Task: estimate the MACE-MPA-0 (machine-learned potential) result for SnCSi2O8 [Immm].
Answer: unit cell volume 221.2 Å³ and number of formula units Z 2

Task: estimate the PET-OMAD-S (machine-learned potential) result for vacancy-ordered double perovskite cesium hexachlorostannate(IV).
Answer: unit cell volume (36 atoms) 1108 Å³

Task: estimate the PET-OMAD-S (machine-learned potential) result for half-Heusler ScPdSb.
Answer: unit cell volume 249.1 Å³ and number of atoms in the cell 12

Q: What does OFR2 give for SiSe2 [I-42d]?
A: The unit cell volume (Z = 4) is 307.2 Å³.

Task: estimate the PBE result for GeBi2S2Te2 [R-3m].
Answer: unit cell volume (hexagonal axes) 580.6 Å³ and number of formula units Z 3

Task: estimate the r2SCAN result for potassium hexaboride [Pm-3m].
Answer: unit cell volume 74.62 Å³ and number of formula units Z 1

Q: What does PBE give for SmCoIn [Pnma]?
A: The unit cell volume is 250.4 Å³ and the number of atoms in the cell is 12.

Q: What does PBE+U give for sodium iron double molybdate [C2/c]?
A: The unit cell volume is 750.7 Å³, the number of formula units Z is 4 and the volume per atom is 15.64 Å³.

Task: estimate the PET-OMat-S (machine-learned potential) result for Hf2ZrTi2O10 [R3m].
Answer: unit cell volume (hexagonal axes) 466.7 Å³, number of formula units Z 3 and volume per atom 10.37 Å³

Q: What does LDA give for Zr4TaNbSi4 [P4/m]?
A: The unit cell volume (10 atoms) is 169.0 Å³.

Q: What does r2SCAN+rVV10 give for Li5EuGe2 [R-3m]?
A: The unit cell volume (hexagonal axes) is 471.8 Å³ and the number of formula units Z is 3.

Task: estimate the PBE result for zinc-blende mercuric selenide.
Answer: unit cell volume 248.3 Å³, number of formula units Z 4 and volume per atom 31.04 Å³